DFT results

Q: What does r2SCAN meta-GGA give for HfNV$_{2}$ [P4/nmm, tetragonal]?
A: The volume is 12.7 Å³ per atom.

Q: What does r2SCAN meta-GGA give for HNa$_{2}$P [Cmcm, orthorhombic]?
A: The volume is 20.1 Å³ per atom.

Task: estimate the MACE-MPA-0 (machine-learned potential) result for Ge2AlGa3O8 [P1].
Answer: volume 15.3 Å³ per atom

Q: What does r2SCAN meta-GGA give for Fe$_{3}$Sb [Fm-3m, cubic]?
A: The volume is 13.5 Å³ per atom.